Task: estimate the HSE06 result for InGa3P2As2 in Pm.
Answer: cell volume 183.2 Å³, number of atoms in the cell 8 and volume per atom 22.90 Å³

Task: estimate the vdW-DF-cx result for orthorhombic NiGe in Pnma.
Answer: cell volume (8 atoms) 108.2 Å³

Task: estimate the HSE06 result for TaTlLiKSe4 in I222.
Answer: unit-cell volume 457.4 Å³, number of atoms in the cell 16 and volume per atom 28.59 Å³

Task: estimate the PBEsol result for LaFeAl2O6 (lanthanum iron aluminum oxide) in I-42m (remark: not the ground state).
Answer: volume of the unit cell (Z = 2) 199.6 Å³

Q: What does r2SCAN give for AuAlS2 in P63/mmc?
A: The unit cell volume (8 atoms) is 155.1 Å³ and the volume per atom is 19.39 Å³.

Q: What does r2SCAN give for intermetallic Zr5Sn3 in P63/mcm?
A: The unit cell volume (Z = 2) is 364.5 Å³.

Task: estimate the r2SCAN result for Cr2S3 (chromium sulfide) in P6322.
Answer: cell volume (Z = 2) 166.1 Å³ and volume per atom 16.61 Å³

Task: estimate the HSE06 result for Ba3TaCuAs4 (barium tantalum copper arsenide) in Pmc21.
Answer: unit-cell volume (Z = 4) 1118 Å³

Task: estimate the vdW-DF2 result for C2H3P in Cmc21.
Answer: unit-cell volume 342.4 Å³, number of atoms in the cell 24 and volume per atom 14.27 Å³

Task: estimate the r2SCAN result for Rb2Mg3ScF12 (rubidium magnesium scandium fluoride) in R-3m.
Answer: unit-cell volume (hexagonal axes, Z = 3) 837.5 Å³

Q: What does PBEsol give for In2GaN3 in Imm2?
A: The cell volume V (Z = 2) is 168.1 Å³.

Q: What does r²SCAN+rVV10 give for BaCa4Te5 (barium calcium telluride) in R-3m?
A: The unit cell volume (hexagonal axes) is 1024 Å³ and the number of formula units Z is 3.

Task: estimate the r2SCAN result for Pd4YRaGe2Si2 in P4/mmm.
Answer: volume of the conventional unit cell 201.4 Å³, number of atoms in the cell 10 and volume per atom 20.14 Å³

Task: estimate the r2SCAN result for ordered BaMg0.75Cd0.25 in Im-3m.
Answer: unit cell volume 654.5 Å³ and number of atoms in the cell 16

Q: What does r²SCAN+rVV10 give for CoTiO3 in R-3?
A: The unit cell volume (hexagonal axes) is 303.3 Å³, the number of formula units Z is 6 and the volume per atom is 10.11 Å³.

Q: What does PET-OMAD-S (machine-learned potential) give for ordered Al0.25Ga0.75N in Pm-3m?
A: The unit-cell volume (8 atoms) is 73.30 Å³ and the volume per atom is 9.163 Å³.

Task: estimate the LDA result for ZrSn3S8 in Pm.
Answer: unit cell volume (Z = 1) 257.4 Å³

Task: estimate the r2SCAN result for Ti3VC4 in I4/mmm.
Answer: volume of the conventional unit cell 156.6 Å³ and number of atoms in the cell 16

Q: What does r²SCAN+rVV10 give for NaBaNpCl6 (sodium barium neptunium chloride) in P-31c?
A: The unit cell volume (18 atoms) is 568.1 Å³ and the volume per atom is 31.56 Å³.

Task: estimate the PET-MAD-S 1.6 (machine-learned potential) result for LaRu2Ge2 in I4/mmm.
Answer: volume of the unit cell 189.1 Å³ and number of formula units Z 2

Task: estimate the r2SCAN result for TiMoAlC (titanium molybdenum aluminum carbide) in P-3m1.
Answer: cell volume V 108.0 Å³, number of formula units Z 2 and volume per atom 13.50 Å³

Q: What does PET-OMat-S (machine-learned potential) give for intermetallic LaPtGa2 in Cmmm?
A: The cell volume is 347.2 Å³ and the number of formula units Z is 4.

Task: estimate the PBE result for Pb3SnS4 (lead tin sulfide) in Cmmm.
Answer: volume of the unit cell (Z = 2) 426.9 Å³

Q: What does PET-OMat-S (machine-learned potential) give for AlB2P3 in P3m1?
A: The unit cell volume is 86.82 Å³ and the number of formula units Z is 1.

Q: What does SevenNet-0 (machine-learned potential) give for AlIn2NP2 in Imm2?
A: The unit cell volume is 243.9 Å³, the number of atoms in the cell is 12 and the volume per atom is 20.32 Å³.

Task: estimate the SCAN result for ZnCdSn2O6 (zinc cadmium tin oxide) in R3.
Answer: conventional cell volume (hexagonal axes) 362.0 Å³ and number of atoms in the cell 30

Q: What does HSE06+D3 give for NbVS4 (niobium vanadium sulfide) in Pmma?
A: The cell volume V is 419.0 Å³ and the number of formula units Z is 4.

Q: What does r²SCAN+U give for CuMnVO4 in Cmcm?
A: The unit cell volume (28 atoms) is 323.7 Å³.

Q: What does PBEsol give for intermetallic TiMoCu4Ag2 in P-4m2?
A: The conventional cell volume is 113.5 Å³ and the number of formula units Z is 1.

Q: What does r2SCAN give for SrO (strontium oxide) in P21/c?
A: The volume of the unit cell (76 atoms) is 1375 Å³.

Task: estimate the r2SCAN result for Na2Ca5O5 (sodium calcium oxide) in I4/mmm.
Answer: unit cell volume (Z = 2) 406.6 Å³

Q: What does r2SCAN give for PtTe (platinum telluride) in Cmcm?
A: The volume of the unit cell (Z = 4) is 178.4 Å³.